DFT results

Pt<sub>2</sub>NiY<sub>2</sub> (Immm) | r²SCAN | energy above hull: 105 meV/atom | cohesive energy: 5.83 eV/atom | states at Fermi level: 0.80 per eV per atom | unenhanced Sommerfeld coefficient: 9.40 mJ/(mol K²) | density: 10.53 g/cm³ | formation energy with spin-orbit coupling: -0.975 eV/atom
La4CO3 (P2/c) | r²SCAN | energy above hull: 3 meV/atom | cohesive energy: 6.38 eV/atom | states at Fermi level: 0.31 per eV per atom | unenhanced Sommerfeld coefficient: 5.84 mJ/(mol K²) | density: 7.07 g/cm³
PaTl<sub>2</sub>K<sub>3</sub>Se<sub>6</sub> (C2/m) | r²SCAN+rVV10 | energy above hull: 50 meV/atom | cohesive energy: 3.69 eV/atom | states at Fermi level: 0.24 per eV per atom | unenhanced Sommerfeld coefficient: 6.8 mJ/(mol K²) | density: 5.68 g/cm³ | formation energy with spin-orbit coupling: -1.139 eV/atom
PdVSe4 (C2/m) | r²SCAN+rVV10 | energy above hull: 52 meV/atom | cohesive energy: 3.90 eV/atom | states at Fermi level: 0.36 per eV per atom | unenhanced Sommerfeld coefficient: 5.10 mJ/(mol K²) | density: 6.38 g/cm³
NiW<sub>4</sub>Zr<sub>9</sub> (P6<sub>3</sub>/mmc) | r²SCAN | energy above hull: 23 meV/atom | cohesive energy: 6.37 eV/atom | states at Fermi level: 0.86 per eV per atom | unenhanced Sommerfeld coefficient: 28.4 mJ/(mol K²) | density: 9.43 g/cm³ | formation energy with spin-orbit coupling: -0.094 eV/atom
Cu<sub>2</sub>MgY (Fm-3m) | r²SCAN | energy above hull: 41 meV/atom | cohesive energy: 3.58 eV/atom | states at Fermi level: 0.71 per eV per atom | unenhanced Sommerfeld coefficient: 6.68 mJ/(mol K²) | density: 5.51 g/cm³
ZnCuPdTi (F-43m) | r²SCAN | energy above hull: 43 meV/atom | cohesive energy: 3.91 eV/atom | states at Fermi level: 0.78 per eV per atom | unenhanced Sommerfeld coefficient: 7.40 mJ/(mol K²) | density: 8.39 g/cm³
NiOBr (P4/nmm) | r²SCAN+U+rVV10 | energy above hull: 165 meV/atom | states at Fermi level: 0.31 per eV per atom | unenhanced Sommerfeld coefficient: 2.19 mJ/(mol K²) | density: 5.72 g/cm³
LaNiPd2Ga4 (R-3m) | r²SCAN | energy above hull: 94 meV/atom | cohesive energy: 4.14 eV/atom | states at Fermi level: 0.47 per eV per atom | unenhanced Sommerfeld coefficient: 8.88 mJ/(mol K²) | density: 8.23 g/cm³
Zn<sub>2</sub>RuLa<sub>2</sub> (C2/m) | r²SCAN | energy above hull: 53 meV/atom | cohesive energy: 3.76 eV/atom | states at Fermi level: 0.64 per eV per atom | unenhanced Sommerfeld coefficient: 7.55 mJ/(mol K²) | density: 7.17 g/cm³
In<sub>2</sub>RhMg (Cmcm) | r²SCAN | energy above hull: 19 meV/atom | cohesive energy: 3.39 eV/atom | states at Fermi level: 0.35 per eV per atom | unenhanced Sommerfeld coefficient: 3.28 mJ/(mol K²) | density: 7.39 g/cm³
AlNi<sub>6</sub>Nb (P4/mmm) | r²SCAN | energy above hull: 0.0 meV/atom | cohesive energy: 5.12 eV/atom | states at Fermi level: 0.15 per eV per atom | unenhanced Sommerfeld coefficient: 2.88 mJ/(mol K²) | density: 8.54 g/cm³